Calculated properties

## hexagonal La₂O₃, diffusion of the N_O-Va_O complex, 1+ charge state
DFT-r2SCAN results
ΔE_m for migration in the (0 0 1) plane: 0.72 eV
energy of the highest saddle point for an impurity jump: 0.65 eV
upper bound on the 3D migration barrier: 0.88 eV

## rock-salt CaSe (space group Fm-3m), Se migration by the interstitial mechanism, path: the easiest
r2SCAN+rVV10 on a learned potential's paths results
migration energy: 0.19 eV

## bixbyite Y₂O₃, O diffusion via vacancies, 2+ charge state
RPA+ on r2SCAN's orbitals results
remark: not checked against measurements
E_m (third-shortest jump, 3.12 Å): 0.54 eV

## AlAs (space group F-43m), Sn migration by the interstitial mechanism, zinc-blende, charge 0
DFT-HSE06 results
3D migration barrier: 0.86 eV

## Ni, diffusion of the Ta_Ni-Va_Ni complex
DFT-r2SCAN results
3D migration barrier: 1.17 eV
energy of the highest saddle point for an impurity jump: 0.81 eV
diffusion activation energy Q: 2.54 eV
formation energy of a vacancy: 1.52 eV
impurity-vacancy binding energy (positive for attraction): 0.15 eV

## Al2O3 (space group C2/m), Zn migration by the interstitial mechanism, θ-phase, charge +2
DFT-HSE06 results
migration barrier along [0 1 0]: 1.00 eV

## GaAs, Br diffusing interstitially, 1+ charge state
DFT-HSE06 results
remark: not checked against measurements
3D migration barrier: 1.16 eV

## GaN, Ga migration by the vacancy mechanism, wurtzite, charge -3
CCSD(T) embedded in RPA+ results
remark: not checked against measurements
E_mig for a single NN jump of 3.18 Å: 2.31 eV